Simulation summary

Crystal, Symmetry, System, experiment, Functional, Remark, Result
ordered SrSe0.8S0.2, I4/mmm, -, -, r2SCAN+rVV10, -, "bandgap pressure coefficient αP -44.3 meV/GPa; calculated slope of Eg versus the natural logarithm of volume 2.13 eV; calculated direct band gap deformation potential ∂Eg,dir/∂ln V 2.06 eV; inverse volume compressibility 48.0 GPa"
La3IrSn3Ge2, P-62m, -, -, r2SCAN, -, Sn 5s PDOS per atom integrated over occupied states 1.4; mean energy of the filled tin 5s states measured from the Fermi level -7.66 eV; Sn 5p PDOS per atom integrated over occupied states 2.5; mean energy of the filled tin 5p states measured from the Fermi level -3.30 eV; Ge 4s PDOS per atom integrated over occupied states 1.4; mean energy of the filled germanium 4s states measured from the Fermi level -8.36 eV
AgF, P63/mmc, "(10-11) facet, terminated by half a layer of F, with Ag beneath, from the bulk band edges", -, r2SCAN, -, valence band maximum below the vacuum level 6.32 eV
Cd3Zn3Se5Te, P3m1, -, -, HSE06, doubtful: two programs disagree under PBEsol, directionally averaged hole effective mass (harmonic mean) 0.335 m_e
Fe2PtNiN, P4/mmm, P = 10 GPa, -, TM, -, N(E) within ~0.2 eV of EF 0.697 states/eV per atom; spin polarisation in the vicinity of the Fermi level -67.18 %; highest spin moment of any atom 2.657 μ_B
TiMo2Ge6, C222, -, -, r2SCAN, -, K0 158 GPa
Mg3CuZn2, Cmcm, -, -, r2SCAN, -, hyperbolic bandwidth 0.00 eV; ⟨ε2^inter⟩ (800–2500 nm) 72
Sc5Rh3, P63/mcm, -, -, r2SCAN, -, PDOS(EF) of scandium 3d orbitals per eV per atom of Sc 1.07; PDOS(EF) of rhodium 4d orbitals per eV per atom of Rh 0.28
amorphous Fe80B12Ge8, -, -, -, r2SCAN, a learned potential made the glass, mass density 7.533 g/cm3; average number of nearest neighbors per atom 12.205; mean bond length ⟨d⟩ 2.526 Å; formation energy 0.055 eV/atom
Sr2GaSnSe5, Cmc21, -, -, r2SCAN+rVV10, -, nearest-neighbour bond length d(Ga–Se) 2.36 Å; nearest-neighbour bond length d(Sn–Se) 2.66 Å; nearest-neighbour bond length d(Sr–Se) 3.10 Å
Ti4InC2Te, P-6m2, -, -, r2SCAN, -, average QTAIM charge of Ti 1.50 e; average QTAIM charge of In -0.82 e; average QTAIM charge of C -2.12 e; average QTAIM charge of Te -0.95 e
Zn3Te2Se, Cc, "Nd on Zn's site, site 4a at 0 0.08 0, in the growth that favours it most", -, r2SCAN+rVV10 with HSE06 band edges, further charges may be stable, defect formation enthalpy with the Fermi energy at midgap 1.73 eV
LiTlS, P3m1, +3.38% shear strain between [0001] and [1-100], -, PBEsol, without LO-TO splitting, highest phonon wavenumber at q = 0 (without LO–TO splitting) 375 cm⁻¹
Li3N, Pm-3m, +1% uniaxial strain along [001], -, BEEF-vdW, -, strain energy 0.374 meV per atom; applied uniaxial stress (σ > 0 for tension) 1.127 GPa
Pt7Al2Sn, I4/mmm, -, -, r2SCAN, -, nearest-neighbour bond length d(Pt–Al) 2.49 Å; distance between nearest platinum atoms 2.85 Å; nearest-neighbour bond length d(Pt–Sn) 2.85 Å
NiCdF6, R-3, -2% uniaxial strain along [0001], -, HSE06, -, lattice parameter along the a axis 5.164 Å; c 13.55 Å; ρ 4.539 g/cm3; mean nearest-neighbour (NN) spacing 1.830 Å; shortest center-to-vertex distance in the F coordination polyhedron 1.770 Å; maximum first-shell bond length around fluorine 1.770 Å
Hf2ZrN, Cmmm, -, -, HSE06, -, transverse elastic wave velocity in the polycrystal 2.742 km/s; θD from elastic constants 348.2 K
AgNCO, Cmcm, -, -, LDA, -, heat of formation 0.28 eV/atom
chalcopyrite ZnSnSb2, -, Sb antisite on the Sn site, -, r2SCAN+rVV10 with HSE06 band edges, -, trap level Et − Ev (1+/0) 0.38 eV; trap depth Ec − Et (1+/0) 0.19 eV
Cs2TcF6, P-3m1, "(10-10) facet, Cs-terminated, with F beneath, from the bulk band edges", -, r2SCAN, -, surface electron affinity χ 2.08 eV
CdTeSe, P213, -, -, r2SCAN+rVV10, -, heat of formation -0.38 eV/atom
BaZrF6, Cmme, -, -, r2SCAN, -, "a-axis hole mass mh,a 1.4 m_e; c-axis hole mass mh,c 9.1 m_e; hole effective mass along [010] 19 m_e"
ordered CuAlTe0.5Se1.5, C2, -, -, r2SCAN with spin–orbit coupling, -, valence-band split-off energy 0.19 eV; valence-band spin splitting Δv 3 meV; valence-band spin-splitting coefficient α 0.17 eV Å; spin-splitting energy ΔE (CB) 1 meV; CB spin-splitting coefficient α 0.10 eV Å
GdYCu2O2Te2, P4mm, -, -, r2SCAN, -, Néel transition temperature 3.1 K; molecular-field ordering temperature 7.6 K; θCW -7.9 K; bandwidth of the spin-wave dispersion 0.56 meV; fastest spin-wave speed 0.24 km/s
FeRuP4, P2/m, -, -, r2SCAN, -, B/G 1.21; longitudinal sound velocity vL 8.41 km/s; transverse acoustic velocity 5.27 km/s; average elastic wave velocity vm 5.80 km/s; Debye characteristic temperature 723 K; minimum lattice contribution to the thermal conductivity 1.8 W m⁻¹ K⁻¹
amorphous As23Se61Te16, -, -, -, r2SCAN+rVV10, a learned potential made the glass, static dielectric constant (electronic + ionic) 14.2
MnNi4, I4/m, -, "Ni0.8Mn0.2 (alloy): saturation moment per atom 0.43 μB (96 K, at elevated temperature, not extrapolated to 0 K, magnetization)", HISS, doubtful: it relaxed to a cell whose proportions differ from the given one's by over 8%, net magnetization 1.41 μ_B/atom
Mg2Al2Se5, P-3m1, "Mg antisite on the Al site, at the defect's most favorable μ limit", -, r2SCAN+rVV10 with HSE06 band edges, further charges may be stable, defect formation enthalpy with the Fermi energy at midgap -0.33 eV
Y5Pt, C2/m, -, -, r2SCAN, -, magnetic polarization J 0.067 T; spin polarization ratio at the Fermi level 25 %
Sr4InS5, I4, -, -, r2SCAN+rVV10, -, heat of formation -2.06 eV/atom
LiScOSe, I-4m2, -, -, r2SCAN, -, V/N 16.4 A^3/atom
CuBiSF2, Cmcm, "neutral vacant S site, 30-atom supercell", -, HSE06, -, calculated largest energy gap near the Fermi level 2.505 eV; calculated occupied-unoccupied gap 2.505 eV